Compound, Symmetry, Theory, Remark, Result
wurtzstannite Cu₂ZnSiSe₄, -, r2SCANh, without LO-TO splitting, maximum zone-center phonon frequency (no LO-TO splitting) 426 cm⁻¹
Cr2 V3 W1, P4/mmm, DFT-r2SCAN, -, reflectance at 450 nm 57 %; reflectance at 550 nm 58 %; reflectance at 633 nm 57 %; reflectance at 650 nm 57 %